Computed values

formula, symmetry, method, remark, magnetic moment [μB/formula unit]
CoPt, Pm3̄m, DFT-PBE, another spin order may be lower, 2.32